Calculations on the (110) surface of Ca2Cu2Ga (Immm) with DFT (r2SCAN) yield a surface energy γ of 0.80 J/m². With r²SCAN+rVV10, we obtain for tetragonal Pb3GeS4(101) surface (I4/mmm) a surface energy γ of 0.29 J/m². With r²SCAN+rVV10, we obtain for orthorhombic Fr2Te(001) surface (Pnma) a surface energy γ of 0.24 J/m². Calculations on tetragonal Cu6Al19Se32(001) surface (P-4) with DFT (r2SCAN) yield a surface energy γ of 0.53 J/m². With DFT (r2SCAN), we obtain for trigonal VFe4Co(10-14) surface (P3m1) a surface energy γ of 2.78 J/m². Calculations on orthorhombic Sc3MnC4(001) surface (Immm) with DFT (r2SCAN) yield a surface energy γ of 1.99 J/m². With r²SCAN+rVV10, we obtain for orthorhombic ordered Hg0.5Cd0.5Po(100) surface (Pnma) a surface energy γ of 0.21 J/m². With PBEsol+D3(BJ), we obtain for orthorhombic SrMgSn(001) surface (Pnma) (17.5 Å thick) (remark: doubtful: it includes the strain energy of another functional's geometry) a surface energy γ of 1.14 J/m².